DFT results

With r2SCAN, we obtain for tetragonal Cu1 P1 Si1 Zr1 (space group P4/nmm) a density of 5.83 g/cm³, an energy above competing phases of 18 meV/atom, a cohesive energy of 5.20 eV/atom and a states at Fermi level of 0.14 per eV per atom.